Calculated properties

According to r2SCAN+rVV10, KNdS₂ (R3̄m) (at a temperature of 600 K) has a single-grain lattice thermal conductivity κl (a axis, 100 nm grain) of 2.1 W/m·K, a κL ∥ b (within one 100 nm grain) of 2.1 W/m·K and an intragrain lattice thermal conductivity along c for a grain size of 100 nm of 0.87 W/m·K.

According to PBEsol+DMFT, Mn substituting for V in Ta2VFe3 (R-3m) (1 in 4) has a maximum long-time d-shell magnetic moment in the paramagnetic phase of 0.898 μB and a maximum instantaneous local moment of a d shell of 2.262 μB.

According to optB86b-vdW, L12 Mn₃Ge ((001) plane strained biaxially by -2%) has a volume per atom of 11.8 Å³ per atom.

According to r2SCAN+rVV10, CaS₂O₃·6H₂O (P1̄) has an energy offset between the first and second valence bands of 0.00 eV.

According to DFT-r2SCAN, Ba4InTaO8 (Cmmm) has a Pugh's ratio B/G of 2.09, a longitudinal elastic wave velocity (vl) of 5.10 km s⁻¹, a transverse speed of sound of 2.76 km s⁻¹, an average speed of sound of 3.08 km s⁻¹, a Debye temp. of 360 K and a minimum lattice thermal conductivity κ_min of 0.91 W/m·K.

At the r2SCAN+rVV10 level, Ni₃GaP₃ (Imm2) shows a ρ of 5.35 g/cm^3, an energy relative to competing phases of 57 meV per atom, an energy of cohesion of 4.52 eV atom⁻¹ and a DOS at the Fermi level of 0.47 per eV per atom.

At the DFT-HSE06 level, KSrAg2Te4 (I4mm) shows a volume per atom of 30.5 Å³ per atom.

According to r2SCAN+rVV10, amorphous In-Zn-Sn-O (cation ratio In:Zn:Sn = 52:36:12) (remark: a learned potential made the glass; this method failed its lab check; its conductivities tend to be low) has a κAF(100 K) of 0.450 W/m·K, a κAF(150 K) of 0.590 W/m·K, a κAF(200 K) of 0.686 W/m·K, a κAF(250 K) of 0.751 W/m·K, a κAF(400 K) of 0.849 W/m·K and a κAF(500 K) of 0.877 W/m·K.

At the r2SCAN+rVV10 level, La₅Si₂Sb₂ (Cmce) shows a total ms (with SOC) of 2.12 μB per formula unit.

According to DFT-HSE06, InOF(001) surface (Fddd) (top layer a half-occupied layer of F, then O, from the bulk band edges) has a surface ionization energy of 9.32 eV.

According to r2SCAN+U, Ca2TaMoO6 (C2/m) (remark: without LO-TO splitting) has a highest-frequency Γ mode without LO–TO splitting of 823 1/cm.

At the DFT-r2SCAN level, TlLaO (P4/nmm) shows a mean atoms-in-molecules (AIM) charge on Tl of -0.56 e, a mean atoms-in-molecules (AIM) charge on La of 1.93 e and a mean atoms-in-molecules (AIM) charge on O of -1.37 e.

At the PET-OMat-S (machine-learned potential) level, W₂Cu₃Zn (P4/mmm) shows an incompressibility of 175 GPa.

According to DFT-r2SCAN, the (310) surface of Mg13Al14 (Im-3m) (ending in Al over 2 Al (out of MgAl3), Mg, Mg2Al2, MgAl (out of MgAl3) and 2 Mg) has a work function Φ of 3.87 eV.

At the r2SCAN+rVV10 with HSE06 band edges level, a MoN(101̄0) (P6₃mc) contact on NbFeSb(100) (F4̄3m) (remark: this method failed a lab check: a barrier's change between two metals on one substrate) shows a φBn of 0.72 eV and a φBp of 0.53 eV.

At the DFT-r2SCAN level, Sr₂La₄Mg₂RuO₁₂ (P4/nmm) shows a mean atoms-in-molecules (AIM) charge on Sr of 1.59 e, a mean atoms-in-molecules (AIM) charge on La of 2.10 e, a mean atoms-in-molecules (AIM) charge on Mg of 1.74 e, a mean atoms-in-molecules (AIM) charge on Ru of 1.82 e and a mean atoms-in-molecules (AIM) charge on O of -1.40 e.

According to DFT-r2SCAN, Sc₂Cu₄As₅ (I4/mmm) has a magnitude of e²qQ/h at the Cu site of 13.7 MHz and a highest-frequency Cu NQR line of 6.93 MHz.

At the DFT-HSE06 level, C30H14F10 (P-1) shows a computed minimum direct band gap of 2.03 eV and a computed band gap with SOC of 1.86 eV.

At the PET-MAD-S 1.6 (machine-learned potential) level, Ti₆RuCu (I4/mmm) shows an incompressibility of 114 GPa.

According to DFT-r2SCAN, La2Pd4GeAs3 (P-4m2) has a magnitude of e²qQ/h at the Ge site of 52.6 MHz and a highest-frequency Ge NQR line of 8.76 MHz.

According to DFT-r2SCAN, Sc₃FeC₄ (Immm) has a shear modulus of elasticity of 128 GPa and an elastic modulus (E) of 308 GPa.

According to r2SCAN+D3(BJ), Zn2SeS (P4/mmm) (1 + 1 superlattice) has a DOS within ~0.4 eV of EF of 0.245 states/eV per atom.

At the r2SCAN+rVV10 level, MgRuCl6 (P-31m) shows an electron density-of-states effective mass of 8.9 mₑ, an effective density of states for electrons at room temperature of 6.7e+20 cm⁻³, an energy of the next same-spin conduction band above the lowest conduction band of 0.00 eV, a mh* of 6.5 mₑ, a density-of-states mass md* for holes of 9.3 mₑ and an effective density of states in the valence band at room temperature of 7.1e+20 cm⁻³.

According to DFT-r2SCAN, Mn₃Ni₄Sn (R3̄m) has an incompressibility of 150 GPa.

According to r2SCAN+rVV10, C₁₄H₂₀CoN₁₈S₂ (P1̄) has a rate of change of the band gap with pressure of -12.5 meV/GPa, a computed ∂Eg/∂(ln V) of 0.15 eV, a computed aV (lowest direct gap) of 0.08 eV, a d ln M/d ln V of -0.01 and a K of 11.8 GPa.

At the DFT-HSE06 level, Rb₃NdAc₂Te₆ (C2/m) (remark: 4f levels left out) shows a computed band gap of 2.34 eV.

At the PET-OMat-S (machine-learned potential) level, Sr₄SeS₃ (Cmmm) shows a volume per atom of 28.7 Å³ per atom.

At the DFT-r2SCAN level, CaAgSn (P6̄m2) shows a N(EF) of 0.21 per eV per atom.

According to r2SCAN+U+rVV10 shifted to the HSE06 gap, HgNpVI6 (P312) has a computed absorption onset relative to the band gap of 0.28 eV, an energy at which direct absorption first reaches 10 per micrometre of 1.43 eV, an α at 589 nm (direct transitions only) of 1.5 per μm and an ideal PCE at 0.5 μm absorber thickness (direct transitions only) of 23.2 %.

At the DFT-r2SCAN level, MnCoNiSn (F4̄3m) (in the unit cell of MnCoNiAl) shows a DOS within ~0.2 eV of EF of 0.515 states/eV per atom, a mean magnitude of the group velocity on the Fermi surface of 4.298 10⁵ m/s, a spin polarisation in the vicinity of the Fermi level of -40.82 % and a largest on-site spin moment of 3.598 μB.

According to DFT-r2SCAN, orthorhombic inverse perovskite Ca₃SiO (Pnma) (-2.25% axial strain along [100] at fixed cross-section) has a strain energy per atom of 5.012 meV per atom and a tension-positive uniaxial stress of -3.304 GPa.

According to DFT-HSE06, ZnMn2CrO6 (P1) has a magnitude of the largest Mn magnetic moment within atomic spheres of 3.37 μB and a magnitude of the largest Cr magnetic moment within atomic spheres of 2.41 μB.